DFT results

Q: What does DFT (r2SCAN) give for Zr3AuIn2 (P4/mmm)?
A: The 4d orbital population per Zr atom (occupied states) is 3.1, the centroid of the occupied Zr 4d PDOS (EF = 0) is -1.74 eV, the 5d orbital population per Au atom (occupied states) is 9.5, the centroid of the occupied Au 5d PDOS (EF = 0) is -5.20 eV, the 5s orbital population per In atom (occupied states) is 1.1 and the centroid of the occupied In 5s PDOS (EF = 0) is -6.18 eV.

Q: What does DFT (r2SCAN) give for Pd7AgTe2 (I4/mmm)?
A: The reflectivity at 450 nm is 56 %, the reflectivity at 550 nm is 61 %, the reflectivity at 633 nm is 58 % and the reflectivity at 650 nm is 58 %.

Task: estimate the r2SCAN+rVV10 result for the (001) facet of V7S12 (C2/m) (terminated by 3 S, with 3 V, 3 S and V beneath).
Answer: E_cleav 26.1 meV Å⁻² and isotropic part of the surface stress tensor (positive for tension) 0.0 N/m

Q: What does DFT (r2SCAN) give for Y7In3C2 (Cmmm)?
A: The mean Y Bader volume is 17.7 Å^3, the mean In Bader volume is 42.9 Å^3 and the mean C Bader volume is 19.4 Å^3.

Q: What does DFT (r2SCAN) give for Nb2Rh3Zn (P4/mmm)?
A: The σ_abs/V for a small spherical nanoparticle in water at λ = 400–700 nm is 12 μm²/μm³ and the σ_abs/V for a small spherical nanoparticle in water at λ = 700–1350 nm is 4.8 μm²/μm³.

Task: estimate the DFT (r2SCAN) result for the (112) facet of CaZn2AlSi (Imm2).
Answer: r2SCAN energy change on adsorption of CH4 without dissociation -0.15 eV

Q: What does r2SCAN with HSE06 band edges give for Sr_Ag in AgBiS2 (R-3m) (in the growth limit that most favours this defect) (remark: further charges may be stable)?
A: The defect formation energy with EF halfway between the VBM and CBM is 0.45 eV.

Q: What does DFT (r2SCAN) give for Y5Rh4Ir (P4/mmm)?
A: The interband ε2 at 3 eV is 8.8 and the interband ε2 at 5 eV is 10.

Task: estimate the PET-OMat-S (machine-learned potential) result for Na2MnSnSTe3 (Cm).
Answer: frequency of the lowest Γ-point optical mode (negative values denote imaginary frequencies) 47.58 cm⁻¹

Q: What does r2SCAN+rVV10 with HSE06 band edges give for the Cu3Au(111)/PbO(100) interface (remark: this method failed a lab check: a barrier's change between two metals on one substrate)?
A: The barrier height ΦBn is 0.93 eV and the barrier height ΦBp is 1.97 eV.

Q: What does HSE06 + SOC give for electrons in chalcopyrite BeSnAs2?
A: The S (600 K, doping 1e+18 cm⁻³) is -555 μV K⁻¹, the S (600 K, doping 1e+19 cm⁻³) is -359 μV K⁻¹, the S (600 K, doping 1e+20 cm⁻³) is -188 μV K⁻¹ and the S (600 K, doping 1e+21 cm⁻³) is -98 μV K⁻¹.

Task: estimate the derived from AMSET without the carriers' screening of phonons (r2SCAN's bands fitted to HSE06's, with spin-orbit coupling), and from the phonons' Boltzmann equation (r2SCAN+rVV10) result for MgCd3Se4 (I-42m).
Answer: dimensionless figure of merit at 600 K, optimised over electron concentration, with the phonon thermal conductivity scaled from 300 K 0.104